Computed values

We ran r2SCAN on Co2PS3 (space group P21) and found that its 3d-projected electron count per Co site in the occupied bands is 7.8, its DOS-weighted average of E − EF over occupied Co 3d states is -2.53 eV, its 3p-projected electron count per P site in the occupied bands is 3.4, its DOS-weighted average of E − EF over occupied P 3p states is -4.58 eV, its 3p-projected electron count per S site in the occupied bands is 4.3 and its DOS-weighted average of E − EF over occupied S 3p states is -5.47 eV.

We ran r2SCAN on Pr2Fe17C3 (space group R-3m) and found that its 5d-projected electron count per Pr site in the occupied bands is 2.5, its DOS-weighted average of E − EF over occupied Pr 5d states is -2.76 eV, its 3d-projected electron count per Fe site in the occupied bands is 6.7, its DOS-weighted average of E − EF over occupied Fe 3d states is -2.60 eV, its 2p-projected electron count per C site in the occupied bands is 3.4 and its DOS-weighted average of E − EF over occupied C 2p states is -4.30 eV.

When RbBS3 (space group P21/c) is calculated with r2SCAN, the 4p-projected electron count per Rb site in the occupied bands is 6.0, the centre of gravity of the occupied Rb 4p states with respect to the top of the valence band is -10.81 eV, the 2p-projected electron count per B site in the occupied bands is 2.3, the 3p-projected electron count per S site in the occupied bands is 4.4 and the centre of gravity of the occupied S 3p states with respect to the top of the valence band is -3.14 eV.

When Y2Pd4ZnGa3 (space group P-4m2) is calculated with r2SCAN, the 4s-projected electron count per Ga site in the occupied bands is 1.2, the DOS-weighted average of E − EF over occupied Ga 4s states is -6.83 eV, the 4p-projected electron count per Ga site in the occupied bands is 2.4 and the DOS-weighted average of E − EF over occupied Ga 4p states is -3.00 eV.

When ScV2Ru3 (space group P4/mmm) is calculated with r2SCAN, the 3d-projected electron count per Sc site in the occupied bands is 1.9, the DOS-weighted average of E − EF over occupied Sc 3d states is -2.61 eV, the 3d-projected electron count per V site in the occupied bands is 3.7, the DOS-weighted average of E − EF over occupied V 3d states is -2.89 eV, the 4d-projected electron count per Ru site in the occupied bands is 7.4 and the DOS-weighted average of E − EF over occupied Ru 4d states is -3.25 eV.

When AgCrTe2 (space group R3m) is calculated with r²SCAN+rVV10, the 5p-projected electron count per Te site in the occupied bands is 4.6 and the centre of gravity of the occupied Te 5p states with respect to the top of the valence band is -3.27 eV.

We ran r2SCAN on Ba2In3Sn (space group Cm) and found that its 5s-projected electron count per Sn site in the occupied bands is 1.5, its DOS-weighted average of E − EF over occupied Sn 5s states is -7.17 eV, its 5p-projected electron count per Sn site in the occupied bands is 3.2 and its DOS-weighted average of E − EF over occupied Sn 5p states is -2.14 eV.

We ran r²SCAN+U+rVV10 on Fe2PdBr8 (space group C2/m) and found that its 3d-projected electron count per Fe site in the occupied bands is 6.0, its centre of gravity of the occupied Fe 3d states with respect to the top of the valence band is -5.74 eV, its 4d-projected electron count per Pd site in the occupied bands is 8.9, its centre of gravity of the occupied Pd 4d states with respect to the top of the valence band is -1.78 eV, its 4p-projected electron count per Br site in the occupied bands is 5.4 and its centre of gravity of the occupied Br 4p states with respect to the top of the valence band is -2.07 eV.